Computed values

Calculations on K2ReI6 [P21/c] with r²SCAN+rVV10 yield an elastic constant C46 of 1.8 GPa.
Calculations on MoW2V [F-43m] with r²SCAN yield an ω_p of 7.1 eV, an RMS Fermi speed of 0.84 ×10⁶ m/s, a N_↑(E_F) + N_↓(E_F) of 0.42 per eV per atom, an electron–phonon coupling constant λ of 0.20, a transport electron-phonon coupling constant of 0.21 and a median phonon energy weighted by α_tr²F(ω)/ω of 27 meV.
Calculations on PdPt3Te8 [R-3m] with HSE06+D3(BJ) yield a DOS within ~0.4 eV of E_F of 0.240 states/eV per atom.
Calculations on Mg4VO5 [I4/m] with HSE06, on the structure from r²SCAN+U, of the electrons alone, at long wavelengths yield an optical anisotropy Δn of 0.031 and a refr. index of 1.829.
Calculations on Be_In in cubic indium arsenide [F-43m] with r²SCAN+rVV10 with HSE06 band edges yield a trap level E_t − E_v (1-/0) of 0.02 eV and a trap depth E_c − E_t (1-/0) of 0.40 eV.
Calculations on BiIn5Ca2 [Pbam] with r²SCAN yield an average Bader charge of Ca of 1.32 e, an average Bader charge of In of -0.35 e and an average Bader charge of Bi of -0.87 e.
With r²SCAN, we obtain for Cu_Co in AlCo2YC [Cmcm] (1 out of 12) a substitutional energy of 0.45 eV.
With SevenNet-l3i5 (machine-learned potential), we obtain for Ru2Co3Mo3 [Pmm2] a lowest optical phonon frequency at Γ (imaginary shown as negative) of -41.59 1/cm.
Calculations on Zn3IrSc3Ge2 [P-62m] with r²SCAN yield a worst-axis ρ_0λ of 20.4 ×10⁻¹⁶ Ω m².
Calculations on tetragonal InGaAs2 (100) [zincblende (110)] covered by monoclinic As2Te3 (201) with r²SCAN+rVV10 with HSE06 band edges yield a valence band discontinuity ΔE_v (positive if higher in the film) of -0.37 eV and a conduction band discontinuity ΔE_c (positive if higher in the film) of -0.26 eV.
With r²SCAN, we obtain for Li3LaBi2 [P-3m1] a m_e* of 0.36 m₀.
With r²SCAN, we obtain for Al3ZnY3 [C2/m] an elastic constant C46 of 0.8 GPa.
Calculations on C12H14N4O4 [P-1] with r²SCAN+rVV10 yield a hole effective mass at 4° from the b axis of 3.7 m₀ and an effective mass of holes at 5° to the c-axis of 19 m₀.
Calculations on Pd2NiTi3 [Cmmm] with r²SCAN yield an average Bader charge of Ti of 1.24 e, an average Bader charge of Ni of -1.16 e and an average Bader charge of Pd of -1.28 e.
With GGA-PBEsol, we obtain for Ba5Zn6 [P-6m2] a ΔH_f of -0.14 eV per atom.
With HSE, we obtain for IrW [I41/amd] a DOS within ~0.2 eV of E_F of 0.605 states/eV per atom and an average Fermi velocity of 5.874 10⁵ m/s.
Calculations on a chemically disordered alloy of Cu2Cd0.75Zn0.25GeS4 [Pmn21] with HSE yield a calculated SOC-corrected band gap of 1.69 eV and a calculated bowing parameter b of the energy gap of 0.00 eV.
Calculations on defect wurtzite C2HN3 with r²SCAN yield an electron effective mass m_n* (density of states) of 0.61 m₀, an effective DOS N_c (T = 300 K) of 1.2e+19 cm^-3, an energy separation to the next conduction band of 1.75 eV, an effective mass of holes of 1.4 m₀, a m_dh* of 2.4 m₀ and an effective density of states in the valence band at room temperature of 9.2e+19 cm^-3.
With r²SCAN, we obtain for La2Rh2Ga3 [C2/m] a plasma energy of 3.81 eV, a √⟨v_F²⟩ of 4.37 ×10⁵ m/s, a ρ·λ of 16.3 ×10⁻¹⁶ Ω m², a lowest plasma frequency ω_p of 3.17 eV, a maximum plasma frequency of 4.41 eV and a resistivity × MFP along the best axis of 12.4 ×10⁻¹⁶ Ω m².
Calculations on monoclinic MgWO4 (010) on trigonal BeF2 (10-10) with r²SCAN+rVV10 yield a minimum distance across the interface d_min of 1.65 angstrom and an interfacial dipole shift of -2.69 eV.
With r²SCAN+rVV10, we obtain for BiLiFr2Br6 [Fm-3m] a Fr phonon band center of 37 1/cm, a Li phonon band center of 196 1/cm, a Bi phonon band center of 87 1/cm and a Br phonon band center of 81 1/cm.
With r²SCAN, we obtain for α-diniobium carbide(102) surface [Pnma] a specific surface energy of 3.14 J/m^2.
Calculations on Sn2Au7Cs4 [R-3m] with r²SCAN yield a Fermi-level DOS projected onto Au 5d orbitals (per eV per Au atom) of 0.040, a Fermi-level DOS projected onto Sn 5s orbitals (per eV per Sn atom) of 0.13 and a Fermi-level DOS projected onto Sn 5p orbitals (per eV per Sn atom) of 0.35.
With r²SCAN, we obtain for Ti3N2 [Immm] a ΔH_f of -1.67 eV per atom.